Computed values

| compound | symmetry | theory | remark | result |
|---|---|---|---|---|
| SnGeO3 | #12 | r2SCAN+D3(BJ) | - | volume of the conventional unit cell 271.9 Å³; number of atoms in the cell 20; volume per atom 13.60 Å³ |
| Cs2Sn2Cl3I3 | #47 | PET-OMAD-S+D3(BJ) (machine-learned potential) | - | volume of the conventional unit cell 378.2 Å³; number of formula units Z 1; volume per atom 37.82 Å³ |
| WMoSi4 | #12 | MACE-MPA-0 (machine-learned potential) | - | unit cell volume 162.4 Å³; number of formula units Z 2 |
| CaCuSbAs | #129 | r2SCAN+rVV10 | - | cell volume 173.2 Å³; number of atoms in the cell 8; volume per atom 21.65 Å³ |
| Cs2NiTe4 | #63 | r2SCAN+rVV10 | - | cell volume V (28 atoms) 1120 Å³ |
| Sc4TiVCo6 | C2/m | r2SCAN+rVV10 | doubtful | unit cell volume 344.8 Å³; number of atoms in the cell 24 |
| ZrAu2Al | #71 | HSE03 | - | unit cell volume (Z = 2) 144.5 Å³ |
| Ti7AlN2 | #225 | DFT-PBEsol | - | unit cell volume 554.5 Å³; number of formula units Z 4; volume per atom 13.86 Å³ |
| PtAl4Si | #123 | DFT-HSE06 | - | unit-cell volume 104.3 Å³; number of atoms in the cell 6 |
| Cd4S3Se | #25 | r2SCAN+rVV10 | - | volume of the unit cell 180.1 Å³; number of formula units Z 1 |
| InTi2RuO5 | #12 | r2SCAN+U | - | cell volume V 421.9 Å³; number of atoms in the cell 36 |
| Cs2TlAsI6 | #148 | r2SCAN+rVV10 | - | conventional cell volume (hexagonal axes, Z = 3) 1330 Å³ |
| Al4NAs3 | #38 | GFN1-xTB (tight binding) | doubtful: it relaxed to a cell whose proportions differ from the given one's by over 8% | unit-cell volume (16 atoms) 292.0 Å³ |
| Na2Ti6C3O6 | #12 | DFT-r2SCAN | - | unit cell volume 375.7 Å³; number of formula units Z 2; volume per atom 11.05 Å³ |
| RuTcCl6 | #162 | r2SCAN+rVV10 | - | unit-cell volume (Z = 1) 185.7 Å³; volume per atom 23.21 Å³ |
| WFe2B2 | #26 | DFT-PBE | - | volume of the unit cell (10 atoms) 96.20 Å³ |
| Pd3CuAg | #2 | DFT-r2SCAN | - | cell volume (Z = 2) 147.5 Å³ |
| ordered Cd0.75Hg0.25S0.25Te0.25Se0.5 | #8 | Stillinger-Weber (force field) | - | unit cell volume (16 atoms) 455.7 Å³ |
| Sc2HfCu | P4/mmm | DFT-r2SCAN | - | cell volume 80.32 Å³; number of formula units Z 1 |
| VMn2B2C | #65 | DFT-PBE | - | conventional cell volume (Z = 2) 102.5 Å³; volume per atom 8.540 Å³ |
| Mg2Ir5BeB2 | #127 | DFT-r2SCAN | - | volume of the unit cell (Z = 2) 244.2 Å³ |
| W2O5Cl2 | #12 | r2SCAN+D4 | - | volume of the conventional unit cell 319.9 Å³; number of atoms in the cell 18 |
| cubic cesium cadmium chloride | #221 | optB88-vdW | - | volume of the conventional unit cell 148.6 Å³; number of atoms in the cell 5 |
| ordered Mg0.5Zn0.5Sc | #99 | DFT-PBEsol | - | volume of the conventional unit cell (4 atoms) 81.95 Å³ |
| Y2FeAlO6 | P21/c | r2SCAN+U | - | cell volume 215.6 Å³; number of atoms in the cell 20 |
| fluorite-type lanthanum dihydride | - | DFT (LDA) | - | unit cell volume (Z = 4) 171.6 Å³ |
| SrTiPt2Al | #119 | DFT-r2SCAN | - | volume of the conventional unit cell 202.4 Å³; number of formula units Z 2 |
| CrMoN2 | #8 | DFT-PBEsol | - | cell volume 285.3 Å³; number of formula units Z 8; volume per atom 8.915 Å³ |
| Zn2SSe | P63mc | DFT-PBEsol | - | unit cell volume 166.4 Å³; number of atoms in the cell 8 |
| GeSb2S4 | #119 | SevenNet-0 (machine-learned potential) | - | unit cell volume (14 atoms) 335.6 Å³ |
| ordered Hf0.25Ti0.75 | #187 | PET-OMAD-S (machine-learned potential) | - | cell volume 72.08 Å³; number of atoms in the cell 4 |
| Bi2O2(TeO3) | #39 | HSEsol | - | conventional cell volume 1033 Å³; number of formula units Z 8; volume per atom 16.14 Å³ |